Computed values

1. C$_{17}$H$_{16}$N$_{2}$S in P$\bar{1}$, No. 2: r2SCAN+rVV10 shifted to the HSE06 gap absorption coefficient at 589 nm from direct transitions 0.00 per μm